Y2Ni2Ga [Immm] by r2SCAN -> absorption of a small sphere in water (400 to 700 nm) 19 μm²/μm³, absorption of a small sphere in water (700 to 1350 nm) 5.6 μm²/μm³
Au3Sn2Ge2 [C2/m] by r2SCAN -> absorption of a small sphere in water (400 to 700 nm) 9.7 μm²/μm³, absorption of a small sphere in water (700 to 1350 nm) 2.6 μm²/μm³
AuSn2 [I4/mcm] by r2SCAN -> absorption of a small sphere in water (400 to 700 nm) 7.1 μm²/μm³, absorption of a small sphere in water (700 to 1350 nm) 2.3 μm²/μm³
LaMg2Au4In [R-3m] by r2SCAN -> absorption of a small sphere in water (400 to 700 nm) 17 μm²/μm³, absorption of a small sphere in water (700 to 1350 nm) 4.9 μm²/μm³
Ir3InGa2 [P4/mmm] by r2SCAN -> absorption of a small sphere in water (400 to 700 nm) 16 μm²/μm³, absorption of a small sphere in water (700 to 1350 nm) 7.7 μm²/μm³
RbSrSnSe3 [Cmcm] by r2SCAN+rVV10 -> absorption of a small sphere in water (400 to 700 nm) 4.3 μm²/μm³, absorption of a small sphere in water (700 to 1350 nm) 14 μm²/μm³
Ag6SF5 [C2/m] by r2SCAN -> absorption of a small sphere in water (400 to 700 nm) 9.6 μm²/μm³, absorption of a small sphere in water (700 to 1350 nm) 6.7 μm²/μm³
LaRuIn5 [P4/mmm] by r2SCAN -> absorption of a small sphere in water (400 to 700 nm) 14 μm²/μm³, absorption of a small sphere in water (700 to 1350 nm) 5.9 μm²/μm³
Li3Au [Fm-3m] by r2SCAN -> absorption of a small sphere in water (400 to 700 nm) 39 μm²/μm³, absorption of a small sphere in water (700 to 1350 nm) 1.8 μm²/μm³
Mg3Ag2Au2 [C2/m] by r2SCAN -> absorption of a small sphere in water (400 to 700 nm) 15 μm²/μm³, absorption of a small sphere in water (700 to 1350 nm) 1.8 μm²/μm³
La6Ru2RhPt [R3] by r2SCAN -> absorption of a small sphere in water (400 to 700 nm) 14 μm²/μm³, absorption of a small sphere in water (700 to 1350 nm) 5.0 μm²/μm³
La2TaIr3 [R-3m] by r2SCAN -> absorption of a small sphere in water (400 to 700 nm) 11 μm²/μm³, absorption of a small sphere in water (700 to 1350 nm) 5.4 μm²/μm³
La3HfBi5 [P63/mcm] by r2SCAN+rVV10 -> absorption of a small sphere in water (400 to 700 nm) 12 μm²/μm³, absorption of a small sphere in water (700 to 1350 nm) 4.7 μm²/μm³
HfNb2AlC2 [P63/mmc] by r2SCAN -> absorption of a small sphere in water (400 to 700 nm) 11 μm²/μm³, absorption of a small sphere in water (700 to 1350 nm) 4.7 μm²/μm³
ZrCu7Al5 [Imm2] by r2SCAN -> absorption of a small sphere in water (400 to 700 nm) 15 μm²/μm³, absorption of a small sphere in water (700 to 1350 nm) 4.7 μm²/μm³
Y4RhAu3 [P4/mmm] by r2SCAN -> absorption of a small sphere in water (400 to 700 nm) 29 μm²/μm³, absorption of a small sphere in water (700 to 1350 nm) 6.5 μm²/μm³
Ba3SrZn8 [P3m1] by r2SCAN -> absorption of a small sphere in water (400 to 700 nm) 17 μm²/μm³, absorption of a small sphere in water (700 to 1350 nm) 5.2 μm²/μm³
YRuRh2C [P4/mmm] by r2SCAN -> absorption of a small sphere in water (400 to 700 nm) 11 μm²/μm³, absorption of a small sphere in water (700 to 1350 nm) 4.3 μm²/μm³
Ga5Al2 [C2/c] by r2SCAN -> absorption of a small sphere in water (400 to 700 nm) 3.9 μm²/μm³, absorption of a small sphere in water (700 to 1350 nm) 1.4 μm²/μm³
BiF4 [I41/amd] by r2SCAN -> absorption of a small sphere in water (400 to 700 nm) 3.0 μm²/μm³, absorption of a small sphere in water (700 to 1350 nm) 19 μm²/μm³
AgNi2S4 [Fd-3m] by r2SCAN -> absorption of a small sphere in water (400 to 700 nm) 21 μm²/μm³, absorption of a small sphere in water (700 to 1350 nm) 6.9 μm²/μm³
VNi6Pd [P4/mmm] by r2SCAN -> absorption of a small sphere in water (400 to 700 nm) 10 μm²/μm³, absorption of a small sphere in water (700 to 1350 nm) 2.3 μm²/μm³
SrSb [P63/mmc] by r2SCAN+rVV10 -> absorption of a small sphere in water (400 to 700 nm) 23 μm²/μm³, absorption of a small sphere in water (700 to 1350 nm) 0.76 μm²/μm³
ScIr5 [Cmmm] by r2SCAN -> absorption of a small sphere in water (400 to 700 nm) 8.9 μm²/μm³, absorption of a small sphere in water (700 to 1350 nm) 3.1 μm²/μm³